Simulation summary

When Ba4SnTe3S12 (Pm, #6) is calculated with DFT-PBEsol, the absorption edge at α = 10 μm⁻¹ is 1.964 eV, the reflectivity at 589 nm is 35.50 %, the refractive index n (λ = 589 nm) is 3.820, the k at 589 nm is 0.678, the refractive index n (λ = 193 nm) is 1.737 and the k at 193 nm is 1.909.
When Cs3H2F (Immm, #71) is calculated with PBE0, the absorption edge at α = 10 μm⁻¹ is 5.055 eV, the reflectivity at 589 nm is 5.632 %, the refractive index n (λ = 589 nm) is 1.622, the k at 589 nm is 0.000, the refractive index n (λ = 193 nm) is 1.731 and the k at 193 nm is 0.242.
When SO3 (P21/c) (+3% biaxial strain in the (001) plane, other dimensions held) is calculated with HSE06+D3(BJ), the absorption edge at α = 10 μm⁻¹ is 8.266 eV, the reflectivity at 589 nm is 5.438 %, the refractive index n (λ = 589 nm) is 1.608, the k at 589 nm is 0.000, the refractive index n (λ = 193 nm) is 1.778 and the k at 193 nm is 0.000.
We ran hybrid DFT (HSE06) on Ca2CdAsSb (Cmc21) and found that its absorption edge at α = 10 μm⁻¹ is 2.116 eV, its reflectivity at 589 nm is 34.94 %, its refractive index n (λ = 589 nm) is 3.834, its k at 589 nm is 0.455, its refractive index n (λ = 193 nm) is 1.163 and its k at 193 nm is 1.889.
When SrGe2O5 (P-1, #2) is calculated with DFT-PBEsol, the absorption edge at α = 10 μm⁻¹ is 4.084 eV, the reflectivity at 589 nm is 12.30 %, the refractive index n (λ = 589 nm) is 2.081, the k at 589 nm is 0.000, the refractive index n (λ = 193 nm) is 2.203 and the k at 193 nm is 0.637.
We ran evGW0@r²SCAN on Pb2ZrSnO6 (lead zirconium tin oxide) (P4/mmm, #123) and found that its absorption edge at α = 10 μm⁻¹ is 4.268 eV, its reflectivity at 589 nm is 17.61 %, its refractive index n (λ = 589 nm) is 2.446, its k at 589 nm is 0.000, its refractive index n (λ = 193 nm) is 2.840 and its k at 193 nm is 1.427.
We ran GW (G₀W₀@HSE06) on rhombohedral double perovskite Ba2BiSbO6 ((0001)-plane biaxial strain: +1%) and found that its absorption edge at α = 10 μm⁻¹ is 4.487 eV, its reflectivity at 589 nm is 13.15 %, its refractive index n (λ = 589 nm) is 2.138, its k at 589 nm is 0.000, its refractive index n (λ = 193 nm) is 2.248 and its k at 193 nm is 1.010.
When BaYbCu2Se2F2 (P4mm, #99) is calculated with hybrid DFT (HSE06) (remark: doubtful: the pseudopotential, basis or grid may have caused an error), the absorption edge at α = 10 μm⁻¹ is 3.562 eV.
We ran DFT-PBEsol on zinc-blende Si0.5Sn0.5 and found that its absorption edge at α = 10 μm⁻¹ is 1.467 eV, its reflectivity at 589 nm is 45.90 %, its refractive index n (λ = 589 nm) is 4.495, its k at 589 nm is 1.743, its refractive index n (λ = 193 nm) is 0.618 and its k at 193 nm is 2.185.
We ran DFT (LDA) on GeSe2 (P41212) and found that its absorption edge at α = 10 μm⁻¹ is 1.576 eV, its reflectivity at 589 nm is 42.04 %, its refractive index n (λ = 589 nm) is 3.741, its k at 589 nm is 1.828, its refractive index n (λ = 193 nm) is 1.773 and its k at 193 nm is 2.104. In experiments on GeSe2 (phase not stated), the refractive index is 3.32 (at 589 nm, greatest principal value).